With DFT-HSE06, we obtain for MnP-type platinum monogermanide (Pnma) a cell volume V (Z = 4) of 130.1 Å³ and a volume per atom of 16.26 Å³.
Calculations on PbNiY (P6₃/mmc) with DFT-HSE06 yield a cell volume V (6 atoms) of 127.1 Å³.
With DFT-r2SCAN, we obtain for BeMgSi (P6₃/mmc) a cell volume V of 92.88 Å³ and a number of atoms in the cell of 6.
With r²SCAN+rVV10, we obtain for Na₂(C₃H₆O₄SCl)₂·H₂O (C2/c) a cell volume V (140 atoms) of 1478 Å³.
With DFT-PBE, we obtain for titanium dioxide (Im-3m) a cell volume V (Z = 12) of 1047 Å³.
With DFT-PBEsol, we obtain for Ir₃LaGe₂ (P6/mmm) a cell volume V (6 atoms) of 104.3 Å³ and a volume per atom of 17.39 Å³.
With DFT-PBE, we obtain for Ru₂LuSi₂ (I4/mmm) a cell volume V of 163.8 Å³ and a number of atoms in the cell of 10.
With DFT-r2SCAN, we obtain for ScNi3Cu2 (Cmmm) a cell volume V of 154.6 Å³, a number of formula units Z of 2 and a volume per atom of 12.88 Å³.
With r²SCAN+D3(BJ), we obtain for CdI2-type silicon disulfide a cell volume V of 54.14 Å³, a number of atoms in the cell of 3 and a volume per atom of 18.05 Å³.
Calculations on Be₃Zn₄H₄Te₅ (P-4) with r²SCAN+rVV10 yield a cell volume V of 329.6 Å³ and a number of formula units Z of 1.
With DFT-PBEsol, we obtain for AlIn₂BSb₄ (Amm2) a cell volume V (16 atoms) of 458.2 Å³ and a volume per atom of 28.63 Å³.
Calculations on Cr₂InScO₈ (P-3m1) with DFT-PBEsol yield a cell volume V of 189.8 Å³ and a number of atoms in the cell of 12.
With r²SCAN+U, we obtain for Ni₆CaK₅O₁₂ (P1) a cell volume V of 348.2 Å³ and a number of formula units Z of 1.
Calculations on AgNaXeO₂ (P2₁/c) with DFT-r2SCAN yield a cell volume V of 1877 Å³ and a number of formula units Z of 16.
With vdW-DF3-opt1, we obtain for Ru₂BaGeAs (I4mm) a cell volume V (Z = 2) of 205.7 Å³ and a volume per atom of 20.57 Å³.
With r²SCAN+rVV10, we obtain for Cu₂TeBr₆ (R-3) a cell volume V (hexagonal axes) of 748.2 Å³ and a number of formula units Z of 3.